FeSi2 in P4/mmm | r²SCAN | unit cell volume 36.69 Å³ | number of formula units Z 1 | volume per atom 12.23 Å³
PtCuAl in #74 | GGA-PBEsol | unit cell volume (12 atoms) 158.9 Å³ | volume per atom 13.24 Å³
NaGaTe2 in #140 | GGA-PBEsol | unit cell volume 443.1 Å³ | number of atoms in the cell 16 | volume per atom 27.70 Å³
ordered In0.6Al0.4N in #12 | GGA-PBEsol | unit cell volume (20 atoms) 218.6 Å³ | volume per atom 10.93 Å³
cubic elpasolite Rb2KVF6 | GGA-PBEsol | unit cell volume 692.4 Å³ | number of formula units Z 4
TiBiSc2O6 in #155 | GGA-PBE | unit cell volume (hexagonal axes, Z = 3) 386.8 Å³
InZnSiN3 in #9 | GGA-PBEsol | unit cell volume 281.9 Å³ | number of atoms in the cell 24
KNaMoO4 in #43 | GGA-PBEsol | unit cell volume 930.7 Å³ | number of atoms in the cell 56 | volume per atom 16.62 Å³
TaCo2In in Fm-3m | MACE-MPA-0 (machine-learned potential) | unit cell volume (Z = 4) 231.8 Å³
tetragonal MoSi2 | PET-OMAD-S (machine-learned potential) | unit cell volume (6 atoms) 79.64 Å³
chalcopyrite CdSnSb2 | SG4 | unit cell volume (Z = 4) 546.3 Å³
Cu3PSe2S2 in #31 | r²SCAN | unit cell volume 299.2 Å³ | number of formula units Z 2
NaRuOBr4 in #12 | r²SCAN+rVV10 | unit cell volume (14 atoms) 329.6 Å³
Ti3Pb in P63/mmc | RPBE | unit cell volume 154.7 Å³ | number of atoms in the cell 8 | volume per atom 19.34 Å³
Ca2Ir2InSn3 in #8 | r²SCAN | unit cell volume 356.3 Å³ | number of atoms in the cell 16 | volume per atom 22.27 Å³
Ga2SbP in #122 | r²SCAN | unit cell volume 386.1 Å³ | number of formula units Z 4
UOs2Be2 in #139 | r²SCAN | unit cell volume (Z = 2) 145.6 Å³
Ga2NSb in #8 | r²SCAN | unit cell volume (16 atoms) 319.0 Å³ | volume per atom 19.94 Å³
AuPdSn in Imm2 | MACE-MPA-0 (machine-learned potential) | unit cell volume 124.6 Å³ | number of formula units Z 2
TlBiP2Se6 in #14 | r²SCAN+rVV10 | unit cell volume (40 atoms) 1069 Å³
SnSi2 in #139 | GFN1-xTB (tight binding) | unit cell volume 100.4 Å³ | number of formula units Z 2
YFe3Ir2 in P6/mmm | GGA-PBE | unit cell volume 95.16 Å³ | number of atoms in the cell 6
Sr4HfO6 in #167 | r²SCAN | unit cell volume (hexagonal axes) 1034 Å³ | number of formula units Z 6
CuCNS in #36 | HSE | unit cell volume 286.0 Å³ | number of formula units Z 4 | volume per atom 17.88 Å³